DFT results

compound & symmetry & theory & remark & result \\
\hline
Fe3IrP2 & Pmc21 & r2SCAN meta-GGA & - & unit-cell volume 138.1 Å³; number of atoms in the cell 12 \\
chalcopyrite GaCuTe$_{2}$ & - & vdW-DF3-opt2 & - & unit-cell volume 441.8 Å³; number of atoms in the cell 16 \\
PbGeTa$_{2}$S$_{4}$ & #164 & r2SCAN meta-GGA & - & unit-cell volume 166.1 Å³; number of formula units Z 1 \\
ZB GaAs & - & GFN1-xTB (tight binding) & - & unit-cell volume (8 atoms) 192.8 Å³ \\
Mg32Nb15AsO72 & P3 & r2SCAN meta-GGA & - & unit-cell volume (Z = 1) 1284 Å³ \\
Al$_{2}$GaN$_{3}$ & #156 & CHGNet 0.3.0 (machine-learned potential) & - & unit-cell volume 65.89 Å³; number of formula units Z 1 \\
LaY & P-6m2 & DFT (PBE) & - & unit-cell volume 70.16 Å³; number of atoms in the cell 2 \\
Ag$_{2}$ScSr & #123 & r2SCAN meta-GGA & - & unit-cell volume (Z = 1) 96.80 Å³ \\
CdMg$_{5}$ & #38 & r2SCAN meta-GGA & - & unit-cell volume 263.4 Å³; number of atoms in the cell 12 \\
Au$_{2}$Ca$_{2}$AsP & #156 & r2SCAN meta-GGA & doubtful & unit-cell volume (6 atoms) 130.0 Å³ \\
zinc-blende SiC & - & r2SCAN meta-GGA & - & unit-cell volume (Z = 4) 83.07 Å³ \\
Cu$_{4}$Si & #229 & DFT (PBEsol) & - & unit-cell volume (10 atoms) 145.4 Å³ \\